Simulation summary

At the DFT (r2SCAN) level, Ba4Mg4Cu3Ag (I4mm) shows a conventional cell volume of 737.6 Å³ and a number of atoms in the cell of 24.
According to r2SCAN+U, orthorhombic FeCu5Y2Ba4O14 (Cmmm) has a conventional cell volume of 692.6 Å³, a number of atoms in the cell of 52 and a volume per atom of 13.32 Å³.
At the PBE+D3(BJ) level, ReSeTe (P63mc) shows a unit-cell volume of 127.0 Å³ and a number of formula units Z of 2.
According to PET-MAD-S 1.6 (machine-learned potential), rhombohedral tin zinc telluride Sn3Zn2Te5 (R-3m) has a volume of the conventional unit cell (hexagonal axes) of 856.0 Å³, a number of atoms in the cell of 30 and a volume per atom of 28.53 Å³.